DFT results

compound & space group & functional & remark & total magnetic moment [μB per formula unit] \\
\hline
tetrataenite (FeNi) & - & DFT (PBEsol) & - & 3.20 \\
Ga2Mn & P6/mmm, no. 191 & r2SCAN meta-GGA & - & 0.00 \\
NiRe2O8 & P-3m1 & rVV10 & - & 2.00 \\
3R-ZrCl2 & R3m & r²SCAN+rVV10 & - & 0.00 \\
Fe2BaP2O8 & P-1, no. 2 & HSEsol & other calculations of this phase find no net moment & 8.00 \\
Al2Mg2O5 & P2/m, no. 10 & r2SCAN meta-GGA & - & 0.00 \\
Fe2Ba3O5F2 & I4/mmm, no. 139 & PBE+U & - & 0.00 \\
SbS2 & C2/m, no. 12 & r²SCAN+rVV10 & - & 0.00 \\
NbScB3 & Cmcm, no. 63 & r2SCAN meta-GGA & - & 0.00 \\
Bi4Ba6O & P4/mnc, no. 128 & r²SCAN+rVV10 & - & 0.00 \\
Lu8Sr5O17 & C2/m, no. 12 & r²SCANh & - & 0.00 \\
SnBrF & P2_12_12_1, no. 19 & r2SCAN meta-GGA & - & 0.00 \\
CoRu2 & P-6m2, no. 187 & DFT (PBEsol) & another spin order may be lower & 1.02 \\
Ni5VSi3 & Pnma, no. 62 & r2SCAN meta-GGA & - & 0.00 \\
CuSe2Br & P2_1/c, no. 14 & r²SCAN+D4 & - & 0.00 \\
Ga12O17 & P6_3mc, no. 186 & r2SCAN meta-GGA & - & 0.00 \\